DFT results

Li3V2O5 (space group #2) | r2SCAN+U | unit-cell volume: 172.2 Å³ | number of atoms in the cell: 20 | volume per atom: 8.610 Å³
PbHgSSe (space group R3m) | DFT-PBEsol | volume of the unit cell (hexagonal axes, 12 atoms): 289.9 Å³ | volume per atom: 24.16 Å³
Ca4ZnCdN4 (space group Cmmm) | DFT-PBEsol | unit-cell volume: 325.3 Å³ | number of formula units Z: 2 | volume per atom: 16.27 Å³
SrN (space group #12) | DFT-r2SCAN | volume of the conventional unit cell (16 atoms): 339.5 Å³
SnSi6 (space group #12) | DFT-r2SCAN | unit cell volume: 3339 Å³ | number of atoms in the cell: 154
CuNi2InSb (space group P3m1) | DFT-r2SCAN | cell volume V: 78.90 Å³ | number of formula units Z: 1 | volume per atom: 15.78 Å³
KInTe2 (space group I4/mcm) | DFT-HSE06 | cell volume (16 atoms): 566.7 Å³ | volume per atom: 35.42 Å³
LaBa2NbO6 (space group #123) | SevenNet-l3i5 (machine-learned potential) | unit cell volume (Z = 1): 170.2 Å³
In3P2As (space group #12) | PET-OMAD-S (machine-learned potential) | volume of the unit cell (24 atoms): 636.0 Å³ | volume per atom: 26.50 Å³
YSc2Te3 (space group #164) | DFT-r2SCAN | unit-cell volume (Z = 1): 160.9 Å³
FeAlF6 (space group #74) | r2SCAN+U | cell volume: 499.2 Å³ | number of formula units Z: 4 | volume per atom: 15.60 Å³
MnAl4C2 (space group #12) | DFT-r2SCAN | unit cell volume: 395.1 Å³ | number of atoms in the cell: 28 | volume per atom: 14.11 Å³
Ba8P4SO (space group #12) | MACE-MPA-0 (machine-learned potential) | unit cell volume (28 atoms): 987.4 Å³
Cu2TiSnO6 (space group #146) | DFT-PBEsol | unit cell volume (hexagonal axes): 319.8 Å³ | number of atoms in the cell: 30
Mg5Pd (space group Pmma) | DFT-r2SCAN | volume of the conventional unit cell: 245.0 Å³ | number of atoms in the cell: 12 | volume per atom: 20.42 Å³
Al8P2As3Sb3 (space group #156) | DFT-r2SCAN | volume of the conventional unit cell: 393.8 Å³ | number of formula units Z: 1 | volume per atom: 24.61 Å³
ZrWSi (space group #62) | DFT-PBEsol | cell volume V (Z = 4): 198.2 Å³
In4GaSb5 (space group #44) | DFT-r2SCAN | cell volume V: 677.8 Å³ | number of formula units Z: 2
Mg3Rh2Zn4 (space group #12) | PET-OMat-S (machine-learned potential) | conventional cell volume: 277.0 Å³ | number of atoms in the cell: 18
Ti3O (space group #65) | MACE-MPA-0 (machine-learned potential) | cell volume (Z = 2): 107.2 Å³ | volume per atom: 13.40 Å³
V4Mo3Fe (space group #123) | DFT-r2SCAN (remark: doubtful) | unit cell volume: 111.8 Å³ | number of formula units Z: 1
rock-salt InSb (space group #225) | DFT-PBE | unit cell volume: 232.4 Å³ | number of formula units Z: 4 | volume per atom: 29.05 Å³
TlBa2PuO6 (space group C2/m) | DFT-r2SCAN | unit cell volume (Z = 2): 361.4 Å³
ordered Hf0.75Zr0.25N (space group #221) | DFT-r2SCAN | cell volume V: 93.60 Å³ | number of atoms in the cell: 8
Ta2Fe3Ni (space group R-3m) | DFT-HSE06 (remark: doubtful) | unit cell volume (hexagonal axes, Z = 3): 253.2 Å³ | volume per atom: 14.07 Å³
FrAg2CuS2 (space group C2/m) | GAM | unit-cell volume: 408.8 Å³ | number of atoms in the cell: 12 | volume per atom: 34.07 Å³
ordered In0.25Ga0.75As (space group #25) | GFN1-xTB (tight binding) | unit cell volume: 194.4 Å³ | number of atoms in the cell: 8
PdPtNiSi3 (space group #160) | DFT-PBEsol | unit cell volume (hexagonal axes, 18 atoms): 263.0 Å³
Pd3USe4 (space group Pm-3n) | DFT-r2SCAN | volume of the unit cell: 344.5 Å³ | number of formula units Z: 2
Hf3MoC4 (space group I4/mmm) | DFT-r2SCAN | unit cell volume: 189.7 Å³ | number of atoms in the cell: 16 | volume per atom: 11.86 Å³
Y2Ta3NbGe4 (space group #21) | DFT-PBEsol (remark: doubtful: it relaxed to a cell whose proportions differ from the given one's by over 8%) | unit cell volume: 380.3 Å³ | number of formula units Z: 2
Mn5O8 (space group C2/m) | DFT-HSE06 | unit cell volume: 270.9 Å³ | number of formula units Z: 2